Simulation summary

Crystal & Space group & Theory & Result \\
\hline
CeSeSI2 & No. 12 & r²SCAN+rVV10 & centre of gravity of the occupied S 3p states with respect to the top of the valence band -2.73 eV; I 5p electron count per atom (filled states) 5.2; centre of gravity of the occupied I 5p states with respect to the top of the valence band -1.69 eV \\
K3Sc2UTe6 & No. 12 & r²SCAN+rVV10 & centre of gravity of the occupied U 5f states with respect to the top of the valence band -0.14 eV; Te 5s electron count per atom (filled states) 1.7; centre of gravity of the occupied Te 5s states with respect to the top of the valence band -11.24 eV; Te 5p electron count per atom (filled states) 4.8; centre of gravity of the occupied Te 5p states with respect to the top of the valence band -2.84 eV \\
PdSb2S4 & No. 14 & r²SCAN+rVV10 & centre of gravity of the occupied S 3p states with respect to the top of the valence band -3.43 eV \\
KFeHfS3 & No. 11 & r²SCAN & centre of gravity of the occupied S 3p states with respect to the top of the valence band -3.86 eV \\
Ca5PbTe6 & C2/m & r²SCAN+rVV10 & centre of gravity of the occupied Te 5p states with respect to the top of the valence band -1.48 eV \\
MgCdGa4S8 & No. 81 & r²SCAN & centre of gravity of the occupied S 3p states with respect to the top of the valence band -1.94 eV \\
La3MnFeS7 & No. 173 & r²SCAN & centre of gravity of the occupied Fe 3d states with respect to the top of the valence band -3.99 eV; S 3p electron count per atom (filled states) 4.8; centre of gravity of the occupied S 3p states with respect to the top of the valence band -2.48 eV \\
Rb3LaSb2Te6 & No. 12 & r²SCAN+rVV10 & centre of gravity of the occupied Sb 5s states with respect to the top of the valence band -8.13 eV; Sb 5p electron count per atom (filled states) 2.6; Te 5s electron count per atom (filled states) 1.8; centre of gravity of the occupied Te 5s states with respect to the top of the valence band -10.10 eV; Te 5p electron count per atom (filled states) 4.7; centre of gravity of the occupied Te 5p states with respect to the top of the valence band -1.48 eV \\
HgIn2Se4 & No. 82 & r²SCAN+rVV10 & centre of gravity of the occupied Se 4p states with respect to the top of the valence band -2.16 eV \\
RbHo2Cu3S5 & No. 63 & r²SCAN & centre of gravity of the occupied S 3p states with respect to the top of the valence band -3.41 eV \\
MnNp2Cl8 & No. 12 & r²SCAN+U+rVV10 & centre of gravity of the occupied Cl 3p states with respect to the top of the valence band -3.85 eV \\
BaLaBi2Se6 & No. 14 & r²SCAN+rVV10 & centre of gravity of the occupied Bi 6s states with respect to the top of the valence band -10.77 eV; Bi 6p electron count per atom (filled states) 2.3; Se 4p electron count per atom (filled states) 4.7; centre of gravity of the occupied Se 4p states with respect to the top of the valence band -2.65 eV \\
Sc2In3NpSe6 & No. 12 & r²SCAN+rVV10 & centre of gravity of the occupied Np 5f states with respect to the top of the valence band -0.87 eV; Se 4p electron count per atom (filled states) 4.6; centre of gravity of the occupied Se 4p states with respect to the top of the valence band -3.37 eV \\
Ca2Ag2US6 & No. 12 & r²SCAN+rVV10 & centre of gravity of the occupied S 3p states with respect to the top of the valence band -2.47 eV \\
Rb2Li2PuSe4 & C2/m & r²SCAN+rVV10 & centre of gravity of the occupied Se 4p states with respect to the top of the valence band -1.45 eV \\
TlAgGa2Cl8 & No. 148 & r²SCAN+rVV10 & centre of gravity of the occupied Ga 4s states with respect to the top of the valence band -8.50 eV; Ga 4p electron count per atom (filled states) 1.5; Cl 3p electron count per atom (filled states) 5.4; centre of gravity of the occupied Cl 3p states with respect to the top of the valence band -2.35 eV \\
Na2Mn2SnS6 & No. 12 & r²SCAN & centre of gravity of the occupied S 3p states with respect to the top of the valence band -2.49 eV \\
GdTeCl & No. 129 & r²SCAN+rVV10 & centre of gravity of the occupied Te 5p states with respect to the top of the valence band -1.92 eV; Cl 3p electron count per atom (filled states) 5.4; centre of gravity of the occupied Cl 3p states with respect to the top of the valence band -4.70 eV \\
HgBe2In2I6 & P-1 & r²SCAN+rVV10 & centre of gravity of the occupied I 5p states with respect to the top of the valence band -2.63 eV \\
Cu2InGaSe4 & No. 82 & r²SCAN & centre of gravity of the occupied Ga 4s states with respect to the top of the valence band -7.81 eV; Ga 4p electron count per atom (filled states) 1.7; Se 4p electron count per atom (filled states) 4.6; centre of gravity of the occupied Se 4p states with respect to the top of the valence band -3.75 eV \\
CsCeAgSe3 & P21/m & r²SCAN+rVV10 & centre of gravity of the occupied Ce 4f states with respect to the top of the valence band -1.15 eV; Se 4p electron count per atom (filled states) 4.6; centre of gravity of the occupied Se 4p states with respect to the top of the valence band -2.05 eV \\
KCuPaTe3 & No. 63 & r²SCAN+rVV10 & centre of gravity of the occupied Pa 5f states with respect to the top of the valence band -0.74 eV; Te 5s electron count per atom (filled states) 1.7; centre of gravity of the occupied Te 5s states with respect to the top of the valence band -11.20 eV; Te 5p electron count per atom (filled states) 4.5; centre of gravity of the occupied Te 5p states with respect to the top of the valence band -2.80 eV \\
Hg3In2Se6 & No. 146 & r²SCAN+rVV10 & centre of gravity of the occupied Se 4p states with respect to the top of the valence band -2.41 eV \\
Tl2HgSnCl4 & No. 12 & r²SCAN+rVV10 & centre of gravity of the occupied Sn 5s states with respect to the top of the valence band -4.96 eV; Sn 5p electron count per atom (filled states) 1.3; Cl 3p electron count per atom (filled states) 5.4; centre of gravity of the occupied Cl 3p states with respect to the top of the valence band -2.93 eV \\
K3La2BiTe6 & C2/m & r²SCAN+rVV10 & centre of gravity of the occupied Bi 6s states with respect to the top of the valence band -10.17 eV; Bi 6p electron count per atom (filled states) 2.4; Te 5s electron count per atom (filled states) 1.8; centre of gravity of the occupied Te 5s states with respect to the top of the valence band -9.56 eV; Te 5p electron count per atom (filled states) 4.8; centre of gravity of the occupied Te 5p states with respect to the top of the valence band -1.08 eV \\
NaUI4Cl2 & No. 5 & r²SCAN+U & centre of gravity of the occupied Cl 3p states with respect to the top of the valence band -2.71 eV \\
Hg4PaI5 & No. 87 & r²SCAN+rVV10 & centre of gravity of the occupied I 5p states with respect to the top of the valence band -2.52 eV \\
InTeAt & No. 14 & r²SCAN+rVV10 & centre of gravity of the occupied Te 5p states with respect to the top of the valence band -2.12 eV; At 6p electron count per atom (filled states) 5.2; centre of gravity of the occupied At 6p states with respect to the top of the valence band -1.32 eV \\
Cs4SrSn3Te9 & R3 & r²SCAN+rVV10 & centre of gravity of the occupied Te 5s states with respect to the top of the valence band -10.12 eV; Te 5p electron count per atom (filled states) 4.7; centre of gravity of the occupied Te 5p states with respect to the top of the valence band -1.40 eV \\
K2CePd3S6 & No. 69 & r²SCAN+rVV10 & centre of gravity of the occupied Pd 4d states with respect to the top of the valence band -2.60 eV; S 3p electron count per atom (filled states) 4.6; centre of gravity of the occupied S 3p states with respect to the top of the valence band -2.45 eV \\
LiAgTeCl6 & P-31c & r²SCAN+rVV10 & centre of gravity of the occupied Cl 3p states with respect to the top of the valence band -2.64 eV \\
BaLaAuS3 & No. 63 & r²SCAN+rVV10 & centre of gravity of the occupied Au 5d states with respect to the top of the valence band -3.53 eV; S 3p electron count per atom (filled states) 4.9; centre of gravity of the occupied S 3p states with respect to the top of the valence band -2.26 eV \\